DFT results

r2SCAN gives BaSrBr₂F₂ [P4mm] a density-of-states mass of conduction electrons of 0.61 m_e, an effective conduction band density of states (300 K) of 1.2e+19 cm^-3, an energy separation to the next conduction band of 0.45 eV, a hole mass of 3.7 m_e, a hole density-of-states effective mass of 5.8 m_e and an effective valence band density of states (300 K) of 3.5e+20 cm^-3.
r²SCAN+rVV10 gives Ba₂SbS₃ [Immm] a hyperbolic bandwidth of 1.22 eV and an average interband contribution to Im(ε) in the 800–2500 nm range of 4.7.
r2SCAN gives RbLu₂CuSe₃S [Cmcm] a mean net atomic charge of Rb from Bader analysis of 0.80 e, a mean net atomic charge of Lu from Bader analysis of 1.94 e, a mean net atomic charge of Cu from Bader analysis of 0.40 e, a mean net atomic charge of Se from Bader analysis of -1.28 e and a mean net atomic charge of S from Bader analysis of -1.22 e.
r2SCAN predicts that NiRhZnSn [F4̄3m] has a volume-specific absorption cross-section σ_abs/V of a small sphere in H₂O (400–700 nm) of 22 μm²/μm³ and a volume-specific absorption cross-section σ_abs/V of a small sphere in H₂O (700–1350 nm) of 9.1 μm²/μm³.
r2SCAN gives Na₂Cu₂SSe [Amm2] a softest optical mode frequency at q = 0 (negative if unstable) of 19.43 cm⁻¹, a mean electronic dielectric constant ε_∞ of 5.611 and a directionally averaged long-wavelength refractive index of 2.369.
r²SCAN+rVV10 predicts that BaAg₂SbTe₄ [I222] has a 5p-projected electron count per Sb site in the occupied bands of 2.8, a 5s-projected electron count per Te site in the occupied bands of 1.9, a centroid of the occupied Te 5s PDOS (E_F = 0) of -11.24 eV, a 5p-projected electron count per Te site in the occupied bands of 4.7 and a centroid of the occupied Te 5p PDOS (E_F = 0) of -2.70 eV.
r2SCAN gives Ta₄CP [C2/m] a softest optical mode frequency at q = 0 (negative if unstable) of 89.45 cm⁻¹.
r²SCAN+rVV10 gives (H₃O)UO₂(HSeO₃)(SeO₄) [P2₁/c] an electron mass parallel to the b-axis of 33 m_e.